DFT results

orthorhombic VIrSi in Pnma, orthorhombic by r²SCAN -> average Bader volume of V 10.3 Å3, average Bader volume of Ir 21.7 Å3, average Bader volume of Si 10.1 Å3
tetragonal La₂Pd₄PtGe₃ in P-4m2, tetragonal by r²SCAN -> average Bader volume of La 21.3 Å3, average Bader volume of Pd 19.7 Å3, average Bader volume of Pt 21.7 Å3, average Bader volume of Ge 17.4 Å3
Sc5BSe4 in I4/m by r²SCAN -> average Bader volume of Sc 11.3 Å3, average Bader volume of B 23.3 Å3, average Bader volume of Se 28.8 Å3
tetragonal Y₂PtAl₈ in P4/mmm, tetragonal by r²SCAN -> average Bader volume of Y 15.6 Å3, average Bader volume of Pt 39.6 Å3, average Bader volume of Al 16.7 Å3
orthorhombic RhF₆ by r²SCAN+rVV10 -> average Bader volume of Rh 8.8 Å3, average Bader volume of F 13.5 Å3
orthorhombic Hf₃PN₆ in Cmc2₁, orthorhombic by r²SCAN -> average Bader volume of Hf 10.4 Å3, average Bader volume of P 3.5 Å3, average Bader volume of N 13.1 Å3
orthorhombic Bi₂CuSnSe₅ in Cmc2₁, orthorhombic by r²SCAN+rVV10 -> average Bader volume of Bi 25.4 Å3, average Bader volume of Cu 14.6 Å3, average Bader volume of Sn 20.5 Å3, average Bader volume of Se 29.1 Å3
orthorhombic LiUNpSe₄ in Imma, orthorhombic by r²SCAN+rVV10 -> average Bader volume of Li 4.4 Å3, average Bader volume of U 21.0 Å3, average Bader volume of Np 21.6 Å3, average Bader volume of Se 39.1 Å3
orthorhombic Ra₂PdO₃ in Immm, orthorhombic by r²SCAN -> average Bader volume of Ra 26.9 Å3, average Bader volume of Pd 17.6 Å3, average Bader volume of O 14.0 Å3
orthorhombic PbLaFe₂O₆ in Imm2, orthorhombic by r²SCAN+U -> average Bader volume of Pb 18.0 Å3, average Bader volume of La 17.6 Å3, average Bader volume of Fe 7.0 Å3, average Bader volume of O 11.7 Å3
monoclinic La₂P₄O₁₃ in C2/c, monoclinic by r²SCAN -> average Bader volume of La 18.8 Å3, average Bader volume of P 2.8 Å3, average Bader volume of O 16.2 Å3
orthorhombic CoPt(NH₃)₄(C₂O₄)₂·4H₂O in I222, orthorhombic by r²SCAN+U+rVV10 -> average Bader volume of N 14.8 Å3, average Bader volume of H 2.5 Å3, average Bader volume of Co 9.2 Å3, average Bader volume of Pt 24.4 Å3, average Bader volume of C 5.4 Å3, average Bader volume of O 17.4 Å3
Yb2MgSi2 in P4/mbm by r²SCAN -> average Bader volume of Yb 17.4 Å3, average Bader volume of Mg 12.3 Å3, average Bader volume of Si 30.7 Å3
cubic Sr₆UO₈ in Fm-3m, cubic by r²SCAN+U -> average Bader volume of Sr 17.7 Å3, average Bader volume of U 16.8 Å3, average Bader volume of O 18.3 Å3
Ag2BiSbSe4 in Imma by r²SCAN -> average Bader volume of Ag 19.9 Å3, average Bader volume of Bi 23.5 Å3, average Bader volume of Sb 22.6 Å3, average Bader volume of Se 27.3 Å3
BaCu5Ga7 in Imm2 by r²SCAN -> average Bader volume of Ba 22.7 Å3, average Bader volume of Cu 13.9 Å3, average Bader volume of Ga 16.4 Å3
rhombohedral Pt₂CuSn₄ in R-3m, rhombohedral by r²SCAN -> average Bader volume of Pt 23.8 Å3, average Bader volume of Cu 14.4 Å3, average Bader volume of Sn 21.1 Å3
tetragonal Sc₅Ir₄Al in P4/mmm, tetragonal by r²SCAN -> average Bader volume of Sc 9.9 Å3, average Bader volume of Ir 24.6 Å3, average Bader volume of Al 22.7 Å3
monoclinic MgAg₄Sb in C2/m, monoclinic by r²SCAN -> average Bader volume of Mg 6.6 Å3, average Bader volume of Ag 20.5 Å3, average Bader volume of Sb 25.5 Å3
Zr2Ti4Zn3C3 in C2/c by r²SCAN -> average Bader volume of Zr 15.1 Å3, average Bader volume of Ti 9.8 Å3, average Bader volume of Zn 20.7 Å3, average Bader volume of C 13.2 Å3
tetragonal Sc₃ZrCu₂ in P4mm, tetragonal by r²SCAN -> average Bader volume of Sc 14.7 Å3, average Bader volume of Zr 23.7 Å3, average Bader volume of Cu 23.6 Å3
triclinic C₂₅H₂₀N₂O₈ in P1, triclinic by r²SCAN+rVV10 -> average Bader volume of C 9.5 Å3, average Bader volume of H 6.4 Å3, average Bader volume of O 16.2 Å3, average Bader volume of N 7.2 Å3
orthorhombic Ca₇Ag₂Au₂ in Imm2, orthorhombic by r²SCAN -> average Bader volume of Ca 17.4 Å3, average Bader volume of Ag 51.8 Å3, average Bader volume of Au 50.0 Å3
rhombohedral Cs₂LaU₃O₁₂ in R-3m, rhombohedral by r²SCAN -> average Bader volume of Cs 42.1 Å3, average Bader volume of La 19.2 Å3, average Bader volume of U 14.2 Å3, average Bader volume of O 17.7 Å3
o'-P₂O₅ by r²SCAN+rVV10 -> average Bader volume of P 2.8 Å3, average Bader volume of O 14.7 Å3
orthorhombic Sr₃Fe₂CmO₈ in Amm2, orthorhombic by r²SCAN+U -> average Bader volume of Sr 15.9 Å3, average Bader volume of Fe 6.9 Å3, Bader basin volume averaged over Cm sites 17.5 Å3, average Bader volume of O 13.2 Å3
monoclinic SrGa₂I₈ in C2/m, monoclinic by r²SCAN+rVV10 -> average Bader volume of Sr 20.7 Å3, average Bader volume of Ga 15.4 Å3, average Bader volume of I 54.2 Å3
RbKCdCl4 in I4mm by r²SCAN+rVV10 -> average Bader volume of Rb 28.8 Å3, average Bader volume of K 23.3 Å3, average Bader volume of Cd 15.0 Å3, average Bader volume of Cl 33.9 Å3
orthorhombic YPd₄Ge in Pmma, orthorhombic by r²SCAN -> average Bader volume of Y 15.1 Å3, average Bader volume of Pd 18.7 Å3, average Bader volume of Ge 13.7 Å3
α-SnO in P4/nmm, tetragonal by r²SCAN+rVV10 -> average Bader volume of Sn 21.4 Å3, average Bader volume of O 13.0 Å3
HfTiMnCo in F-43m by r²SCAN -> average Bader volume of Hf 13.6 Å3, average Bader volume of Ti 10.1 Å3, average Bader volume of Mn 16.5 Å3, average Bader volume of Co 16.8 Å3
monoclinic Fe₂TiO₅ in C2/c, monoclinic by r²SCAN+U -> average Bader volume of Fe 7.8 Å3, average Bader volume of Ti 6.8 Å3, average Bader volume of O 12.3 Å3